Simulation summary

compound; symmetry; case; method; remark; result
Al₂Cu₃La; P6/mmm, #191; -; HSE; -; lowest zone-center optical phonon frequency (negative if imaginary) 44.04 cm⁻¹
orthorhombic PdSi(011)/stannite Ag₂ZnSnS₄(103) stack; -; -; r²SCAN+rVV10; this method failed a lab check: work of separation; W_sep 1.41 J/m²
AuFe₂La₅; I4/mcm, #140; -; r²SCAN; -; calculated energy band gap 0.00 eV
corundum-type Mg4Ta2O9; P-3c1; interstitial Ta; HSE; -; "(0/-) acceptor level above the valence band 5.18 eV; (0/-) acceptor level below the conduction band 0.86 eV"
ordered CaHf₀.₅Zr₀.₅Sb₀.₅P₁.₅; Pm, #6; (001) in-plane biaxial strain of +0.5%; HSE03+SOC; -; average volume per atom 22.8 Å^3/atom
kesterite-type SnZnCu₂Se₄; -; Ga atom occupying a Sn lattice site (Ga(Sn)), 1/4 substitution; HSE; -; calculated energy gap between occupied and unoccupied states 0.000 eV
NiRhMg₄; P4/mmm, #123; -; SevenNet-l3i5 (machine-learned potential); -; bulk modulus B0 52 GPa
HfNiIr2; P4/mmm; -; r²SCAN; -; "Hf-site field-gradient asymmetry parameter 0.00; principal EFG component Vzz at the Ni site 1.71 ×10²¹ V/m²; Ni-site field-gradient asymmetry parameter 0.00"
anatase-type ZrO₂; -; P = 8 GPa; GGA-PBEsol; -; lowest zone-center optical phonon frequency (negative if imaginary) 95.93 cm⁻¹
RbTl₃S₂; P4̄m2, #115; P = 0.5 GPa; PET-OMat-S (machine-learned potential); without LO-TO splitting; highest-frequency Γ mode without LO–TO splitting 164 cm⁻¹
SrPr3Te4; Pm-3m; -; r²SCAN; -; "shear modulus G 26 GPa; modulus of elasticity in tension 68 GPa"
Cs3Ag2MnCl8; P-3m1; -; r²SCAN+U+rVV10; -; spin polarization P of the electric current 100 %
Ga₂Co; P4/mmm, #123; -; r²SCAN; -; calculated energy band gap 0.00 eV
AgSiF₅; C2/c, #15; -; r²SCAN; -; "me* (DOS) 0.62 m_0; 300 K effective density of conduction-band states NC 1.2e+19 cm⁻³; energy offset of the second conduction band from the first 2.96 eV; hole effective mass 21 m_0; hole DOS effective mass 20 m_0; effective DOS Nv (T = 300 K) 2.3e+21 cm⁻³"
MgReO3; P-1; -; HSE; -; "calculated minimum direct band gap 3.03 eV; mass per unit volume 8.14 g/cm3; energy above the convex hull of competing phases 37 meV per atom"
Ti₃Mg₂O₈; P6₃mc, #186; N atom occupying an O lattice site (N(O)), 2b site (1/3, 2/3, 0.79), under the growth conditions most favorable for the defect; r²SCAN with HSE06 band edges; further charges may be stable; defect formation energy E^f for a mid-gap Fermi level 1.77 eV
Ni4S; P-421c; -; r²SCAN; -; formation enthalpy -0.11 eV per atom
Ga₂AgAsS₂; I4̄m2, #119; -; TASK; -; calculated energy difference ΔEg between the smallest direct and fundamental band gaps in TASK 0.00 eV
AuAgS₄; P2/c, #13; -; r²SCAN; -; "average on-site harmonic force constant for silver 41 N/m; average on-site harmonic force constant for gold 212 N/m; average on-site harmonic force constant for sulfur 154 N/m"
V₆MgO₁₅; Cm, #8; -; r²SCAN; the magnetic order is undecided; "maximum local moment m_max 0.47 μB; net magnetization 0.09 T; unsigned degree of spin polarisation at EF 95 %; energy change from FM to the most stable non-FM ordering 1 meV per magnetic atom"
MgAgF₆; P3̄1c, #163; -; r²SCAN; -; "⟨q_Bader⟩(Ag) 1.84 e; ⟨q_Bader⟩(Mg) 1.80 e; ⟨q_Bader⟩(F) -0.61 e"
Hf4CuN2; Cmcm; -; r²SCAN; -; bulk modulus B0 201 GPa
PdCaBr₅; C2/c, #15; -; HSE; -; average volume per atom 31.2 Å^3/atom
Cd(C₂H₆OS)₂(SCN)₂; P1̄, #2; -; r²SCAN+rVV10; -; "elastic constant C45 0.9 GPa; elastic constant C46 0.7 GPa; elastic constant C56 -1.2 GPa"
ordered RbCd₀.₅Zn₀.₅F₃; Fm3̄m, #225; -; AM05; -; bulk modulus B0 66 GPa
CoBaBr₄; I4₁/amd, #141; -; r²SCAN+U+rVV10; -; "number of electrons in occupied 5p states per Ba atom 6.0; mean energy of the filled barium 5p states measured from the valence band edge -11.27 eV; number of electrons in occupied 3d states per Co atom 7.3; mean energy of the filled cobalt 3d states measured from the valence band edge -2.99 eV; number of electrons in occupied 4p states per Br atom 5.7; mean energy of the filled bromine 4p states measured from the valence band edge -1.25 eV"
TcGe; P2₁3, #198; spin-orbit: if heavy; isotropic Eliashberg theory in r²SCAN; -; superconducting transition temperature from isotropic Eliashberg theory 2.3 K
rock-salt NbC; Fm3̄m, #225; -; PBEsol+DMFT; -; "long-time d-shell moment in the paramagnet (maximum over sites) 0.060 μB; largest equal-time local magnetic moment of any d shell 1.654 μB; ratio of the quasiparticle effective mass to the band mass 1.058"
Ni₂Rb₂TeO₆; C2/m, #12; -; r²SCAN+U; -; cV(298 K) 0.427 J/(g K)
ordered CdTe₀.₈S₀.₂; R3m, #160; electrons; r²SCAN + SOC; The undoped crystal's own electrons and holes change the coefficient by 10 μV/K or more up to 10¹⁸ per cm³ at 900 K, and the second set's often at heavier doping and lower temperature too. Those values hang on the gap, and on giving electrons and holes the same relaxation time. r2SCAN usually makes a gap too narrow. HSE06 gives these bands a gap of 0.84 eV; "peak τ-scaled power factor σS²/τ at 300 K 1.2 ×10¹⁰ W/(m K² s); peak τ-scaled power factor σS²/τ at 600 K 3.3 ×10¹⁰ W/(m K² s); peak τ-scaled power factor σS²/τ at 900 K 5.6 ×10¹⁰ W/(m K² s)"
GeSi₂S₆; C2/c, #15; absolute temperature 600 K; r²SCAN; -; "upper cut-off frequency enclosing 50% of the integrated spectral thermal conductivity κ(ω) 39 cm⁻¹; upper cut-off frequency enclosing 90% of the integrated spectral thermal conductivity κ(ω) 144 cm⁻¹"
KAg2; Imma; -; r²SCAN; -; formation enthalpy 0.08 eV per atom